First-principles data

According to r2SCAN+U, AgFe2F8 (silver iron fluoride) (Pmna) has a volume of the conventional unit cell of 282.0 Å³ and a number of atoms in the cell of 22.
According to GGA-PBEsol, SnSi7C2 (Cm) has a cell volume V of 343.9 Å³ and a number of atoms in the cell of 20.